Computed values

PBEsol+D3(BJ) predicts that alpha-silver gallate (#166) has a conventional cell volume (hexagonal axes, 12 atoms) of 140.1 Å³.
DFT (LDA) gives tetragonal PbPtO4 (#109) a conventional cell volume of 285.0 Å³ and a number of atoms in the cell of 24.
DFT-PBE gives cubic Fe21Pt2C6 (#225) a conventional cell volume (Z = 4) of 1173 Å³ and a volume per atom of 10.11 Å³.
MS1 predicts that tetragonal Be2SnSiSb4 (#82) has a conventional cell volume of 422.6 Å³ and a number of atoms in the cell of 16.